DFT results

| Crystal | Space group | Method | Result |
|---|---|---|---|
| Cd3 Pb3 Se2 Te4 | P3m1, No. 156 | PET-MAD-S 1.6 (machine-learned potential) | unit-cell volume 460.9 Å³; number of atoms in the cell 12 |
| Ge2 Ir1 Ti1 | Pmn21, No. 31 | GGA-PBEsol | unit-cell volume (Z = 2) 126.7 Å³ |
| Al1 Cu1 Ni1 | Imma, No. 74 | GGA-PBEsol | unit-cell volume 147.0 Å³; number of atoms in the cell 12 |
| Si5 Sn1 | R32, No. 155 | PW91 | unit-cell volume (hexagonal axes, 18 atoms) 326.0 Å³ |